Cu3InO2 (R-3m) by DFT-PBEsol -> conventional cell volume (hexagonal axes) 274.7 Å³, number of atoms in the cell 18
MnFeP2 (Pmn21) by DFT (r2SCAN) -> conventional cell volume (Z = 2) 97.04 Å³, volume per atom 12.13 Å³
NbO8TaY2 (P1) by DFT-PBE -> unit-cell volume 146.4 Å³, number of formula units Z 1
LaLuCu2O2Te2 (P4mm) by B1WC -> unit cell volume 149.4 Å³, number of formula units Z 1, volume per atom 18.68 Å³
AlCu2 (C2/m) by PET-MAD-S 1.6 (machine-learned potential) -> unit cell volume (12 atoms) 149.4 Å³
H6RuSr2 (Fm-3m) by PET-OMAD-S (machine-learned potential) -> unit cell volume 424.9 Å³, number of formula units Z 4, volume per atom 11.80 Å³
Cd3SSe2 (Cmc21) by PET-OMat-S+D3(BJ) (machine-learned potential) -> cell volume V 660.0 Å³, number of formula units Z 4
In2Sn5Ir4Te6 (P1) by DFT (r2SCAN) -> unit cell volume (Z = 1) 425.2 Å³
I4InO12Rb (C2) by DFT-PBEsol -> volume of the conventional unit cell 613.3 Å³, number of formula units Z 2
V7Te10 (C2/m) by r2SCAN+rVV10 -> unit cell volume 826.9 Å³, number of atoms in the cell 34
FMgO4SiY (C2/c) by DFT (r2SCAN) -> cell volume V 358.4 Å³, number of formula units Z 4, volume per atom 11.20 Å³
O4SiSn (Cmmm) by SCAN -> unit-cell volume 117.9 Å³, number of formula units Z 2